Calculated properties

Ti-Pt-Zn-Ga compound TiPt₄Zn₂Ga (#123) by r2SCAN meta-GGA -> free-carrier plasma energy without interband screening 5.24 eV, smallest principal Drude plasma energy ħω_p 1.37 eV, position of the lowest plasmon resonance 13.42 eV, solar absorptance at zero transmittance 42 %, visible light transmittance of a 10 nm film 23 %, width of the energy range where the principal components of Re ε differ in sign 0.29 eV
Mg-Ti-Al compound MgTiAl₂ (#123) by r2SCAN meta-GGA -> free-carrier plasma energy without interband screening 3.10 eV, smallest principal Drude plasma energy ħω_p 2.68 eV, position of the lowest plasmon resonance 15.27 eV, solar absorptance at zero transmittance 44 %, visible light transmittance of a 10 nm film 22 %, width of the energy range where the principal components of Re ε differ in sign 0.00 eV
praseodymium iridium phosphide (PrIrP) (#109) by r2SCAN meta-GGA -> free-carrier plasma energy without interband screening 3.40 eV, smallest principal Drude plasma energy ħω_p 3.16 eV, position of the lowest plasmon resonance 16.04 eV, solar absorptance at zero transmittance 49 %, visible light transmittance of a 10 nm film 27 %, width of the energy range where the principal components of Re ε differ in sign 0.00 eV
hafnium silver boride (HfAgB) (#164) by r2SCAN meta-GGA -> free-carrier plasma energy without interband screening 2.79 eV, smallest principal Drude plasma energy ħω_p 2.58 eV, position of the lowest plasmon resonance 16.20 eV, plasmonic figure of merit −ε′/ε″ at 633 nm 0.57, solar absorptance at zero transmittance 39 %, visible light transmittance of a 10 nm film 34 %
La-Rh-Bi compound La₂RhBi₄ (#115) by r2SCAN+rVV10 -> free-carrier plasma energy without interband screening 3.39 eV, smallest principal Drude plasma energy ħω_p 1.10 eV, position of the lowest plasmon resonance 12.75 eV, plasmonic figure of merit −ε′/ε″ at 633 nm 0.60, solar absorptance at zero transmittance 39 %, visible light transmittance of a 10 nm film 49 %
copper zinc selenide (CuZnSe₂) (#31) by r2SCAN meta-GGA -> free-carrier plasma energy without interband screening 3.21 eV, smallest principal Drude plasma energy ħω_p 2.77 eV, position of the lowest plasmon resonance 2.03 eV, width of the transparent window on the high-energy side of the plasmon 0.00 eV, plasmonic figure of merit −ε′/ε″ at 633 nm 0.24, solar absorptance at zero transmittance 59 %
Ca-Pd-Al compound Ca₃Pd₇Al₂ (#166) by r2SCAN meta-GGA -> free-carrier plasma energy without interband screening 3.54 eV, smallest principal Drude plasma energy ħω_p 3.09 eV, position of the lowest plasmon resonance 8.15 eV, plasmonic figure of merit −ε′/ε″ at 633 nm 0.55, solar absorptance at zero transmittance 36 %, visible light transmittance of a 10 nm film 32 %
Th₄GeTe₄ (#12) by r2SCAN+rVV10 -> free-carrier plasma energy without interband screening 2.29 eV, smallest principal Drude plasma energy ħω_p 1.16 eV, position of the lowest plasmon resonance 15.52 eV, solar absorptance at zero transmittance 60 %, visible light transmittance of a 10 nm film 58 %, width of the energy range where the principal components of Re ε differ in sign 0.22 eV
Cu-Ni-Sn compound Cu₂NiSn (#59) by r2SCAN meta-GGA -> free-carrier plasma energy without interband screening 6.45 eV, smallest principal Drude plasma energy ħω_p 5.77 eV, position of the lowest plasmon resonance 15.02 eV, plasmonic figure of merit −ε′/ε″ at 633 nm 0.33, solar absorptance at zero transmittance 35 %, visible light transmittance of a 10 nm film 36 %
Ba-Ag-Ga-Sn compound Ba₂Ag₄Ga₃Sn (#115) by r2SCAN meta-GGA -> free-carrier plasma energy without interband screening 4.05 eV, smallest principal Drude plasma energy ħω_p 1.90 eV, position of the lowest plasmon resonance 10.49 eV, plasmonic figure of merit −ε′/ε″ at 633 nm 0.67, solar absorptance at zero transmittance 34 %, visible light transmittance of a 10 nm film 31 %
Eu-Ag-In compound EuAg₄In₈ (#139) by r2SCAN meta-GGA -> free-carrier plasma energy without interband screening 4.69 eV, position of the lowest plasmon resonance 11.02 eV, plasmonic figure of merit −ε′/ε″ at 633 nm 0.92, solar absorptance at zero transmittance 23 %, visible light transmittance of a 10 nm film 16 %, width of the energy range where the principal components of Re ε differ in sign 0.00 eV
Ba2Pd3AgSb4 (P-4m2) by r2SCAN+rVV10 -> free-carrier plasma energy without interband screening 4.04 eV, smallest principal Drude plasma energy ħω_p 3.12 eV, position of the lowest plasmon resonance 11.96 eV, plasmonic figure of merit −ε′/ε″ at 633 nm 0.52, solar absorptance at zero transmittance 44 %, visible light transmittance of a 10 nm film 57 %